Calculated properties

formula; space group; case; theory; result; experiment
ZrMoZn4; F-43m; -; GGA-PBEsol; "density of electronic states g(E) within roughly 0.2 eV on either side of the Fermi level 0.441 states/eV per atom; G_H 88.37 GPa; isotropic Young's modulus in the Voigt–Reuss–Hill (VRH) scheme 221.9 GPa; elastic tensor component C11 270.6 GPa; elastic tensor component C12 91.81 GPa; elastic tensor component C44 87.69 GPa"; -
AlMn; Pm-3m, No. 221; +1% biaxial strain in (110), no Poisson relaxation; r2SCAN-L; "density of electronic states g(E) within roughly 0.2 eV on either side of the Fermi level 1.006 states/eV per atom; average band velocity magnitude at E_F 2.667 10⁵ m/s; spin polarization ratio near the Fermi energy -72.26 %; highest spin moment of any atom 2.027 Bohr magnetons; strain energy -2.147 meV/atom; ⟨σ_∥⟩ (tension positive) 3.175 GPa"; unstrained AlMn (τ, P4/mmm): ordered moment 1.94 μB (for Mn)